When Na9CoGe6O18 in R3c is calculated with a learned potential, harmonic, on a structure that the potential relaxed and DFT didn't, the upper-to-lower edge frequency ratio of the lowest phonon band gap (machine-learning potential, 1 if no gap) is 1.02, the zero-point energy from a machine-learned potential is 67.8 meV/atom and the MLIP vibrational entropy S_vib at 298 K is 666 J/(mol K).
We ran PBEsol+DMFT on NbWGeC3 in P3m1 and found that its Sommerfeld coefficient γ is 5.982 mJ/(mol K²).
When In2Nb3Se4S2 in P-6m2 is calculated with r²SCAN+rVV10, the E above hull is 55 meV/atom, the cohesive energy (E_coh) is 4.81 eV/atom, the density of states at the Fermi level is 0.31 per eV per atom, the bare electronic specific heat coefficient γ is 8.0 mJ/(mol K²) and the density is 6.17 g/cc.
We ran DFT (r2SCAN) on Zr2Fe2In in Cmmm and found that its E above hull is 128 meV/atom, its cohesive energy (E_coh) is 4.79 eV/atom, its density of states at the Fermi level is 0.58 per eV per atom, its bare electronic specific heat coefficient γ is 6.85 mJ/(mol K²) and its density is 7.44 g/cc.
When TiCoCu4 in F-43m (cell parameters taken from ZrCoCu4) is calculated with PBEsol+DMFT, the Sommerfeld coefficient γ is 26.694 mJ/(mol K²).
We ran r²SCAN+rVV10 on Ca6Sn2NS in Fm-3m and found that its E above hull is 29 meV/atom, its cohesive energy (E_coh) is 4.02 eV/atom, its density of states at the Fermi level is 0.57 per eV per atom, its bare electronic specific heat coefficient γ is 13.5 mJ/(mol K²), its density is 3.36 g/cc and its spin-orbit-corrected formation energy per atom is -1.217 eV/atom.
We ran DFT (r2SCAN) on Mg2Rh4Ga3 in C2/m and found that its E above hull is 57 meV/atom, its cohesive energy (E_coh) is 4.41 eV/atom, its density of states at the Fermi level is 0.29 per eV per atom, its bare electronic specific heat coefficient γ is 6.12 mJ/(mol K²) and its density is 8.40 g/cc.
When Ni6BSn2(111) in Fm-3m (slab thickness = 17.4 Å) is calculated with PBEsol+DMFT, the Sommerfeld coefficient γ is 19.116 mJ/(mol K²).